With r2SCAN+rVV10, we obtain for Ag3TcCl8 [C222] a plasma energy of 1.50 eV, a r.m.s. Fermi speed of 1.97 ×10⁵ m/s, a ρ·λ of 59.2 ×10⁻¹⁶ Ω m², an ωp,min of 0.21 eV, a highest plasma frequency ωp in any direction of 1.87 eV and a ρ × λ (best axis) of 38.6 ×10⁻¹⁶ Ω m².
Calculations on MgRu4Si3 [P4/mmm] with r2SCAN yield a plasma energy of 6.24 eV, a r.m.s. Fermi speed of 6.69 ×10⁵ m/s, a ρ·λ of 9.80 ×10⁻¹⁶ Ω m², an ωp,min of 5.95 eV, a highest plasma frequency ωp in any direction of 6.38 eV and a ρ × λ (best axis) of 9.48 ×10⁻¹⁶ Ω m².
Calculations on FeZn8 [I4/mmm] with r2SCAN yield a plasma energy of 5.46 eV, a r.m.s. Fermi speed of 8.27 ×10⁵ m/s, a ρ·λ of 14.6 ×10⁻¹⁶ Ω m², an ωp,min of 5.12 eV, a highest plasma frequency ωp in any direction of 6.08 eV and a ρ × λ (best axis) of 11.8 ×10⁻¹⁶ Ω m².
Calculations on HfCo2RuB [P4/mmm] with r2SCAN yield a plasma energy of 2.63 eV, a r.m.s. Fermi speed of 2.92 ×10⁵ m/s, a ρ·λ of 22.1 ×10⁻¹⁶ Ω m², an ωp,min of 2.11 eV, a highest plasma frequency ωp in any direction of 2.85 eV and a ρ × λ (best axis) of 19.3 ×10⁻¹⁶ Ω m².
With r2SCAN, we obtain for Ti2Rh3Ge [Cmmm] a plasma energy of 4.17 eV, a r.m.s. Fermi speed of 3.44 ×10⁵ m/s, a ρ·λ of 10.9 ×10⁻¹⁶ Ω m², an ωp,min of 2.42 eV, a highest plasma frequency ωp in any direction of 6.13 eV and a ρ × λ (best axis) of 5.84 ×10⁻¹⁶ Ω m².
With r2SCAN, we obtain for La2NiPdAs2 [P-6m2] a plasma energy of 1.93 eV, a r.m.s. Fermi speed of 3.81 ×10⁵ m/s, a ρ·λ of 54.7 ×10⁻¹⁶ Ω m², an ωp,min of 0.91 eV, a highest plasma frequency ωp in any direction of 2.27 eV and a ρ × λ (best axis) of 41.4 ×10⁻¹⁶ Ω m².
Calculations on CuSc6Se3S2 [C2/m] with r2SCAN yield a plasma energy of 2.50 eV, a r.m.s. Fermi speed of 3.80 ×10⁵ m/s, a ρ·λ of 30.9 ×10⁻¹⁶ Ω m², an ωp,min of 2.42 eV, a highest plasma frequency ωp in any direction of 2.60 eV and a ρ × λ (best axis) of 28.7 ×10⁻¹⁶ Ω m².
With r2SCAN, we obtain for Ti2NbN [R-3m] a plasma energy of 4.25 eV, a r.m.s. Fermi speed of 3.68 ×10⁵ m/s, a ρ·λ of 10.7 ×10⁻¹⁶ Ω m², an ωp,min of 3.63 eV, a highest plasma frequency ωp in any direction of 4.52 eV and a ρ × λ (best axis) of 9.69 ×10⁻¹⁶ Ω m².
With r2SCAN, we obtain for Mg4Au5Ge [P4/mmm] a plasma energy of 6.36 eV, a r.m.s. Fermi speed of 10.2 ×10⁵ m/s, a ρ·λ of 13.1 ×10⁻¹⁶ Ω m², an ωp,min of 5.49 eV, a highest plasma frequency ωp in any direction of 6.75 eV and a ρ × λ (best axis) of 11.8 ×10⁻¹⁶ Ω m².
With r2SCAN, we obtain for LaNb2O6 [C2/m] a plasma energy of 2.19 eV, a r.m.s. Fermi speed of 5.79 ×10⁵ m/s, a ρ·λ of 60.1 ×10⁻¹⁶ Ω m², an ωp,min of 0.09 eV, a highest plasma frequency ωp in any direction of 3.73 eV and a ρ × λ (best axis) of 20.7 ×10⁻¹⁶ Ω m².
With r2SCAN, we obtain for Sc3GaCN [P-3m1] a plasma energy of 3.44 eV, a r.m.s. Fermi speed of 4.02 ×10⁵ m/s, a ρ·λ of 20.3 ×10⁻¹⁶ Ω m², an ωp,min of 0.54 eV, a highest plasma frequency ωp in any direction of 4.19 eV and a ρ × λ (best axis) of 13.7 ×10⁻¹⁶ Ω m².
Calculations on LaRhSi2 [Pnma] with r2SCAN yield a plasma energy of 1.94 eV, a r.m.s. Fermi speed of 2.44 ×10⁵ m/s, a ρ·λ of 35.4 ×10⁻¹⁶ Ω m², an ωp,min of 1.38 eV, a highest plasma frequency ωp in any direction of 2.20 eV and a ρ × λ (best axis) of 29.2 ×10⁻¹⁶ Ω m².
With r2SCAN, we obtain for CaZrCu4Al2 [P-6m2] a plasma energy of 3.65 eV, a r.m.s. Fermi speed of 4.39 ×10⁵ m/s, a ρ·λ of 18.2 ×10⁻¹⁶ Ω m², an ωp,min of 2.05 eV, a highest plasma frequency ωp in any direction of 4.23 eV and a ρ × λ (best axis) of 14.3 ×10⁻¹⁶ Ω m².
With r2SCAN, we obtain for Ca2PtGa3 [Cm] a plasma energy of 3.98 eV, a r.m.s. Fermi speed of 6.37 ×10⁵ m/s, a ρ·λ of 21.4 ×10⁻¹⁶ Ω m², an ωp,min of 2.87 eV, a highest plasma frequency ωp in any direction of 4.59 eV and a ρ × λ (best axis) of 15.5 ×10⁻¹⁶ Ω m².
Calculations on CaIrGaAl [C2/m] with r2SCAN yield a plasma energy of 4.54 eV, a r.m.s. Fermi speed of 5.78 ×10⁵ m/s, a ρ·λ of 14.7 ×10⁻¹⁶ Ω m², an ωp,min of 2.43 eV, a highest plasma frequency ωp in any direction of 5.40 eV and a ρ × λ (best axis) of 10.6 ×10⁻¹⁶ Ω m².
With r2SCAN, we obtain for Ti4Fe7Ge6 [Im-3m] a plasma energy of 1.81 eV, a r.m.s. Fermi speed of 1.76 ×10⁵ m/s, a ρ·λ of 29.1 ×10⁻¹⁶ Ω m² and a spin polarisation of the current of 24 %.
Calculations on TiNbPt6 [P4/mmm] with r2SCAN yield a plasma energy of 2.94 eV, a r.m.s. Fermi speed of 2.58 ×10⁵ m/s, a ρ·λ of 16.6 ×10⁻¹⁶ Ω m², an ωp,min of 2.87 eV, a highest plasma frequency ωp in any direction of 2.98 eV and a ρ × λ (best axis) of 16.6 ×10⁻¹⁶ Ω m².
With r2SCAN, we obtain for L10-ordered MnGa a plasma energy of 3.68 eV, a r.m.s. Fermi speed of 4.72 ×10⁵ m/s, a ρ·λ of 18.9 ×10⁻¹⁶ Ω m², an ωp,min of 3.13 eV, a highest plasma frequency ωp in any direction of 4.59 eV and a ρ × λ (best axis) of 12.2 ×10⁻¹⁶ Ω m².
With r2SCAN, we obtain for Nb2CoAu [P4/mmm] a plasma energy of 5.19 eV, a r.m.s. Fermi speed of 4.58 ×10⁵ m/s, a ρ·λ of 9.37 ×10⁻¹⁶ Ω m², an ωp,min of 3.97 eV, a highest plasma frequency ωp in any direction of 5.71 eV and a ρ × λ (best axis) of 7.77 ×10⁻¹⁶ Ω m².
Calculations on Ba2NiIrGa6 [R-3m] with r2SCAN yield a plasma energy of 2.21 eV, a r.m.s. Fermi speed of 2.93 ×10⁵ m/s, a ρ·λ of 33.1 ×10⁻¹⁶ Ω m², an ωp,min of 2.08 eV, a highest plasma frequency ωp in any direction of 2.27 eV and a ρ × λ (best axis) of 32.2 ×10⁻¹⁶ Ω m².
With r2SCAN, we obtain for Zr6RhGa2 [P-62m] a plasma energy of 3.76 eV, a r.m.s. Fermi speed of 3.11 ×10⁵ m/s, a ρ·λ of 12.2 ×10⁻¹⁶ Ω m², an ωp,min of 2.43 eV, a highest plasma frequency ωp in any direction of 5.53 eV and a ρ × λ (best axis) of 6.58 ×10⁻¹⁶ Ω m².
Calculations on ScCoGa2 [Pnma] with r2SCAN yield a plasma energy of 3.33 eV, a r.m.s. Fermi speed of 3.34 ×10⁵ m/s, a ρ·λ of 15.6 ×10⁻¹⁶ Ω m², an ωp,min of 1.78 eV, a highest plasma frequency ωp in any direction of 4.25 eV and a ρ × λ (best axis) of 9.08 ×10⁻¹⁶ Ω m².
With r2SCAN, we obtain for CrAmS3 [Pnma] a plasma energy of 1.00 eV, a r.m.s. Fermi speed of 0.94 ×10⁵ m/s, a ρ·λ of 53.0 ×10⁻¹⁶ Ω m², an ωp,min of 0.69 eV, a highest plasma frequency ωp in any direction of 1.29 eV and a ρ × λ (best axis) of 35.2 ×10⁻¹⁶ Ω m².
Calculations on Ba3Pd7B2 [R-3m] with r2SCAN yield a plasma energy of 2.49 eV, a r.m.s. Fermi speed of 4.17 ×10⁵ m/s, a ρ·λ of 35.0 ×10⁻¹⁶ Ω m², an ωp,min of 2.19 eV, a highest plasma frequency ωp in any direction of 2.99 eV and a ρ × λ (best axis) of 24.9 ×10⁻¹⁶ Ω m².
With r2SCAN, we obtain for In5S7 [C2/m] a plasma energy of 2.20 eV, a r.m.s. Fermi speed of 6.80 ×10⁵ m/s, a ρ·λ of 75.0 ×10⁻¹⁶ Ω m², an ωp,min of 0.46 eV, a highest plasma frequency ωp in any direction of 3.50 eV and a ρ × λ (best axis) of 31.1 ×10⁻¹⁶ Ω m².
Calculations on Mg2CuAg [Fm-3m] with r2SCAN yield a plasma energy of 8.50 eV, a r.m.s. Fermi speed of 12.9 ×10⁵ m/s and a ρ·λ of 8.93 ×10⁻¹⁶ Ω m².
Calculations on Hf2NbCo [P4/mmm] with r2SCAN yield a plasma energy of 4.61 eV, a r.m.s. Fermi speed of 4.35 ×10⁵ m/s, a ρ·λ of 11.0 ×10⁻¹⁶ Ω m², an ωp,min of 3.06 eV, a highest plasma frequency ωp in any direction of 5.22 eV and a ρ × λ (best axis) of 8.58 ×10⁻¹⁶ Ω m².
With r2SCAN, we obtain for La8Zn2Al [C2/m] a plasma energy of 2.26 eV, a r.m.s. Fermi speed of 2.57 ×10⁵ m/s, a ρ·λ of 26.9 ×10⁻¹⁶ Ω m², an ωp,min of 1.97 eV, a highest plasma frequency ωp in any direction of 2.49 eV and a ρ × λ (best axis) of 22.3 ×10⁻¹⁶ Ω m².
With r2SCAN, we obtain for WNi9Al2 [P4/mmm] a plasma energy of 2.29 eV, a r.m.s. Fermi speed of 3.30 ×10⁵ m/s, a ρ·λ of 35.4 ×10⁻¹⁶ Ω m², an ωp,min of 1.57 eV, a highest plasma frequency ωp in any direction of 2.57 eV and a ρ × λ (best axis) of 28.3 ×10⁻¹⁶ Ω m².
Calculations on Hf3Cu2Al7 [R-3m] with r2SCAN yield a plasma energy of 3.18 eV, a r.m.s. Fermi speed of 3.93 ×10⁵ m/s, a ρ·λ of 21.2 ×10⁻¹⁶ Ω m², an ωp,min of 2.84 eV, a highest plasma frequency ωp in any direction of 3.34 eV and a ρ × λ (best axis) of 19.0 ×10⁻¹⁶ Ω m².
Calculations on Hf2WRu5B2 [P4/mbm] with r2SCAN yield a plasma energy of 2.06 eV, a r.m.s. Fermi speed of 3.54 ×10⁵ m/s, a ρ·λ of 46.4 ×10⁻¹⁶ Ω m², an ωp,min of 1.95 eV, a highest plasma frequency ωp in any direction of 2.27 eV and a ρ × λ (best axis) of 39.5 ×10⁻¹⁶ Ω m².
With r2SCAN, we obtain for Hf2ZnSi [P2_1/m] a plasma energy of 4.15 eV, a r.m.s. Fermi speed of 4.82 ×10⁵ m/s, a ρ·λ of 14.3 ×10⁻¹⁶ Ω m², an ωp,min of 2.69 eV, a highest plasma frequency ωp in any direction of 5.68 eV and a ρ × λ (best axis) of 7.39 ×10⁻¹⁶ Ω m².